Computed values

DFT-PBEsol run on NaNbS3 (space group Amm2, orthorhombic) finished: volume = 22.1 Å3/atom
DFT-r2SCAN run on ZrTaPt4 (space group C2/m, monoclinic) finished: CIELAB lightness = 73, a* = 0.00, yellowness (b*) = -4, chroma in the CIE L*a*b* colour space = 4
r2SCAN+SOC run on Ca3Ga4O9 (space group Cmm2, orthorhombic), valence-band holes (remark: The holes are so heavy that they may hop rather than move in bands, which the calculation assumes) finished: thermopower S with 1e+18 carriers/cm³ at 600 K = 732 μV K⁻¹, thermopower S with 1e+19 carriers/cm³ at 600 K = 534 μV K⁻¹, thermopower S with 1e+20 carriers/cm³ at 600 K = 336 μV K⁻¹, thermopower S with 1e+21 carriers/cm³ at 600 K = 144 μV K⁻¹
optB88-vdW run on SrIr2B2 (space group Fddd) finished: electronic density of states near the Fermi level (within about 0.4 eV) = 0.191 states/eV per atom
DFT-r2SCAN run on Y2AlSi2 (space group Immm, orthorhombic) finished: average on-site force constant of Y = 130 N/m, average on-site force constant of Al = 88 N/m, average on-site force constant of Si = 128 N/m
DFT-r2SCAN run on HgZnGe2P4(110) slab (space group I-42m, tetragonal) finished: surface energy per unit area = 0.70 J m⁻²
r2SCAN+rVV10 run on NaEuCl4 (space group P2/c, monoclinic) finished: electron m* (∥ b) = 4.5 m0, electron effective mass me* at 15° from the (001) normal = 6.8 m0, me* at 15° from a = 20 m0
r2SCAN+rVV10 run on InAsO4 (space group Pnma, orthorhombic), no spin finished: formation enthalpy = -1.64 eV per atom [experiment: InAsO4 (phase not stated): formation enthalpy -233.8 kcal/mol (298 K)]
r2SCAN+U run on ScCrO3 (space group Pnma, orthorhombic), at 600 K finished: κ_lat (a axis) = 3.7 W m⁻¹ K⁻¹, lattice thermal conductivity along the b axis = 3.2 W m⁻¹ K⁻¹, κL along c = 2.9 W m⁻¹ K⁻¹
DFT-r2SCAN run on MgIn2F4 (space group I4/mmm) finished: energy above the ground-state hull = 115 meV atom⁻¹, cohesive energy of the solid = 4.03 eV per atom, ρ = 4.74 g/cc
r2SCAN+rVV10 run on BaSbF (space group P21/m) finished: density of states at the Fermi energy including spin-orbit interaction = 0.09 per eV per atom
r2SCAN+rVV10 run on La4CoSb2 (space group I4/mmm, tetragonal) finished: orbital-resolved DOS at EF for La 5d (eV⁻¹ per La atom) = 0.98, orbital-resolved DOS at EF for La 4f (eV⁻¹ per La atom) = 0.092, orbital-resolved DOS at EF for Co 3d (eV⁻¹ per Co atom) = 0.24, orbital-resolved DOS at EF for Sb 5s (eV⁻¹ per Sb atom) = 0.006, orbital-resolved DOS at EF for Sb 5p (eV⁻¹ per Sb atom) = 0.11
rev-vdW-DF2 run on GeSiC2 (space group P-6m2, hexagonal), at 3 GPa finished: frequency of the lowest Γ-point optical mode (negative values denote imaginary frequencies) = 56.54 cm-1, lattice thermal conductivity at 300 K, averaged over x, y and z = 40.46 W m⁻¹ K⁻¹, phonon thermal conductivity perpendicular to the c-axis at 300 K = 58.82 W m⁻¹ K⁻¹, κL along the c axis at 300 K = 3.734 W m⁻¹ K⁻¹, κl,avg (300 K, no isotope scattering) = 42.59 W m⁻¹ K⁻¹
DFT-r2SCAN run on HfZr2Au (space group P4/mmm) finished: CIELAB lightness = 84, a* = -3, yellowness (b*) = 10, chroma in the CIE L*a*b* colour space = 10
r2SCAN+SOC run on CsBi2Br7 (space group P-1, triclinic) finished: magnitude of the valence-band spin splitting = 0.00 meV, valence-band spin-splitting constant = 0.00 eV Å, energy separation of the spin-split conduction bands = 0.00 meV, spin-splitting strength α in the conduction band = 0.00 eV Å
r2SCAN+rVV10 run on CsRb2YBr6 (space group P21/c) finished: electron m* (∥ b) = 2.8 m0, me* at 10° from a = 3.7 m0, electron effective mass me* at 10° from the (001) normal = 4.0 m0
DFT-r2SCAN run on CuInO3 (space group R3m) finished: copper 3d occupation number per atom = 9.0, copper 3d band centre (filled states only, Fermi level at zero) = -3.52 eV, indium 5s occupation number per atom = 0.5, indium 5s band centre (filled states only, Fermi level at zero) = -6.24 eV, indium 5p occupation number per atom = 0.7, indium 5p band centre (filled states only, Fermi level at zero) = -4.53 eV
DFT-PBEsol run on TiRu6Al5 (space group Cmmm), (010) surface, 12.7 Å film finished: electronic density of states near the Fermi level (within about 0.2 eV) = 0.877 states/eV per atom
r2SCAN+U+rVV10 run on CsTl2WCl8 (space group P2/m) finished: separation of the two highest valence bands in the VBM spin channel = 0.14 eV
DFT-r2SCAN run on ScHfPt4Al2 (space group P-6m2, hexagonal) finished: reflectivity at 450 nm = 42 %, reflectivity at 550 nm = 38 %, reflectivity at 633 nm = 46 %, reflectivity at 650 nm = 47 %
TM run on MoAl4(100) slab (space group I4/m, tetragonal), 6.5 Å film finished: WF = 4.64 eV
r2SCAN+U run on CaVO2 (space group R-3m, rhombohedral), at 600 K finished: κ_lat (a axis) = 14 W m⁻¹ K⁻¹, lattice thermal conductivity along the b axis = 14 W m⁻¹ K⁻¹, κL along c = 12 W m⁻¹ K⁻¹
DFT-r2SCAN run on Sr6InGa2 (space group Immm, orthorhombic) finished: saturation magnetisation μ_0M_s = 0.011 T, spin polarization P at the Fermi energy = 7 %
DFT-r2SCAN run on TaNi6Zn5 (space group Cmmm, orthorhombic) finished: reflectivity at 450 nm = 55 %, reflectivity at 550 nm = 61 %, reflectivity at 633 nm = 62 %, reflectivity at 650 nm = 62 %